Calculated properties

1. AlN [P63/mmc]: rev-vdW-DF2 conventional cell volume 61.83 Å³, number of formula units Z 2
2. hcp Li [P63/mmc]: DFT (r2SCAN) conventional cell volume (2 atoms) 41.92 Å³
3. In3AlP2As2 [C2]: DFT (r2SCAN) conventional cell volume 408.4 Å³, number of formula units Z 2
4. fluorite-type CoSi2 [Fm-3m]: GFN1-xTB (tight binding) conventional cell volume (12 atoms) 164.1 Å³, volume per atom 13.68 Å³
5. Au2PbS3 [Cc]: PET-OMat-S (machine-learned potential) (remark: doubtful) conventional cell volume 849.3 Å³, number of formula units Z 4, volume per atom 35.39 Å³
6. Cs2KBi [P63/mmc]: r²SCAN+rVV10 conventional cell volume (8 atoms) 413.5 Å³
7. AgK2Rb2F5 [C2/m]: DFT (r2SCAN) conventional cell volume (20 atoms) 382.2 Å³
8. Rb2Zn2AsSb [P-6m2]: hybrid DFT (HSE06) conventional cell volume 189.8 Å³, number of formula units Z 1, volume per atom 31.64 Å³
9. FeV2O3F6 [C2]: PBE+U conventional cell volume 637.0 Å³, number of formula units Z 4
10. LiHgZnInS4 [I-4]: r²SCAN+rVV10 conventional cell volume 356.8 Å³, number of atoms in the cell 16
11. IrOsO4 [Pmmm]: DFT (PBEsol) conventional cell volume 126.4 Å³, number of formula units Z 2
12. KLi2CuS2 [I4mm]: r²SCAN+rVV10 conventional cell volume (Z = 2) 250.2 Å³
13. KSeO2Br [P21/m]: DFT (PBEsol) conventional cell volume 240.0 Å³, number of atoms in the cell 10, volume per atom 24.00 Å³
14. CuAlBPN4 [I-4]: DFT (r2SCAN) conventional cell volume (16 atoms) 137.3 Å³, volume per atom 8.580 Å³
15. KCuO [Cmcm]: DFT (r2SCAN) conventional cell volume (Z = 4) 255.0 Å³
16. HfS3 [P21/m]: r²SCAN+D4 conventional cell volume (Z = 2) 165.3 Å³, volume per atom 20.66 Å³